Simulation summary

Task: estimate the r2SCAN result for a (1 1 1)-oriented cubic Ge32 Ir1 Si31 surface in P4̄3m.
Answer: surface energy γ 1.34 J/m²

Q: What does r2SCAN give for a (3 0 1̄)-oriented monoclinic As3 Cd2 P1 Si2 surface in C2?
A: The surface energy γ is 0.69 J/m².

Task: estimate the r2SCAN result for a (0 0 1)-oriented orthorhombic P2 Th1 surface in Pnma (top layer ThP, then P).
Answer: surface energy γ 0.98 J/m²

Task: estimate the r2SCAN result for the (01-11) surface of In34WN36 in P3 (remark: may be polar).
Answer: surface energy γ 1.66 J/m²

Task: estimate the r2SCAN result for a (1 0 0)-oriented cubic As1 Mn1 Pd2 surface in Fm3̄m (top layer half a layer of MnAs, then 2 Pd).
Answer: surface energy γ 1.00 J/m²

Task: estimate the r2SCAN result for a (0 0 1)-oriented tetragonal Ge3 O2 Sc4 Y2 surface in I4/mmm (top layer Y, then Ge).
Answer: surface energy γ 0.86 J/m²

Q: What does r²SCAN+D3(BJ)-ATM give for a (1 1 0)-oriented monoclinic Hg1 In4 Te3 surface in P2/c (slab thickness = 11.1 Å) (remark: doubtful: it includes the strain energy of another functional's geometry)?
A: The surface energy γ is 0.39 J/m².

Q: What does r2SCAN give for a (101̄0)-oriented hexagonal Ni1 Sn1 Y1 surface in P6̄2m (slab thickness = 18.7 Å)?
A: The surface energy γ is 1.48 J/m².